Calculated properties

r²SCAN with HSE06 band edges run on Al4Bi2O9 (space group No. 55), Al_i defect, in the growth that favours it most (remark: further charges may be stable) finished: formation energy for E_F in the middle of the band gap = 3.52 eV
DFT-PBEsol run on Al3VZr2 (space group No. 166) finished: wavenumber of the lowest-lying optical phonon at the Brillouin zone centre (negative if imaginary) = 132.3 1/cm
r²SCAN+rVV10 run on C8H4N4O2Pb (space group No. 20) (remark: has imaginary modes; without LO-TO splitting) finished: highest phonon wavenumber at q = 0 (without LO–TO splitting) = 3173 1/cm
r²SCAN+rVV10 run on Hg2CuKCl8 (space group No. 2) finished: volume per atom = 28 Å³ per atom
DFT-r2SCAN run on DyRuAsO (space group P4/nmm) finished: free-carrier plasma energy without interband screening = 2.83 eV, minimum unscreened plasma energy over polarizations = 0.42 eV, energy of the lowest plasmon mode = 17.00 eV, solar absorptivity of the opaque material = 60 %, visible transmittance T_vis at a film thickness of 10 nm = 25 %, width of the photon-energy range with hyperbolic dispersion = 0.35 eV
DFT-r2SCAN run on C40 TaGe2 finished: α_a (300 K) = 10.0 ppm/°C, α_b (300 K) = 10.0 ppm/°C, α_c(300 K) = 8.6 ppm/°C
DFT-r2SCAN run on Ba2GdRuO6 (space group Fm-3m) finished: CBM effective mass = 0.76 mₑ
r²SCAN+rVV10 run on C14H8S4 (space group No. 2) finished: energy above the convex hull = 199 meV per atom, cohesive energy (E_coh) = 5.24 eV per atom, density = 1.65 g/cm3
r²SCAN+rVV10 run on Ga2Mn (space group No. 2) finished: density = 7.25 g/cm3, formation energy with respect to competing phases = 77 meV per atom, cohesive energy (E_coh) = 3.29 eV per atom, DOS at E_F = 0.49 per eV per atom
DFT-HSE06 run on NaSb3O4Cl2 (space group No. 38) finished: computed direct band gap = 3.47 eV
DFT-r2SCAN run on NiPt2Ir (space group No. 47) (remark: doubtful) finished: wavenumber of the lowest-lying optical phonon at the Brillouin zone centre (negative if imaginary) = 63.71 1/cm
DFT-r2SCAN run on IrZnSr2O6 (space group No. 2) finished: m*_h (17° off [110]) = 1.8 mₑ, m*_h (18° off [1−10]) = 1.8 mₑ, hole effective mass at 8 degrees from the direction perpendicular to the ab plane = 3.0 mₑ
r²SCAN+U run on Ag2FeAlO4 (space group P-3m1), at 600 K finished: force from third-order IFCs as % of that from second-order IFCs at classical thermal displacements = 22, percent 4-phonon contribution to τ⁻¹ of heat-carrying phonons = 19, wave-like tunneling share of κ_L in percent = 4
DFT-r2SCAN run on TaNiF6 (space group No. 123), P4/mmm order with 67% unlike pairs (remark: doubtful) finished: volume per atom = 16 Å³ per atom
DFT-r2SCAN run on Zn4CdMg3S8 (space group No. 156), Cd_Zn⁰ defect (site 4 of 4), 64-atom cell finished: average outward relaxation of the first-neighbor shell around the defect = 0.148 Å, largest displacement of a host atom = 0.205 Å
DFT-r2SCAN run on KYb3F10 (space group Fm-3m), at 300 K finished: lattice component of thermal conductivity (κ_l) = 3.1 W m-1 K-1, lattice thermal conductivity κ_l in the absence of isotopic disorder = 3.1 W m-1 K-1, lattice thermal conductivity including grain-boundary scattering (100 nm grains) = 2.4 W m-1 K-1, thermal diffusivity of the lattice = 1.1 mm²/s, C_V per unit volume = 2.75 MJ/(m³ K), heat-capacity-weighted anharmonic linewidth (% of frequency) = 3.5